Calculated properties

| formula | space group | method | spread of the superconducting gap over the Fermi surface in r2SCAN [%] | coherence length without defects in r2SCAN [nm] | London penetration depth without defects in r2SCAN [nm] | product of λ and the phonons' mean square energy in r2SCAN [meV²] | logarithmic mean energy of the phonons that couple in r2SCAN [meV] |
|---|---|---|---|---|---|---|---|
| Nb4C3O2 | C2/m | r2SCAN | 44 | 92 | 70 | 966 | 29.8 |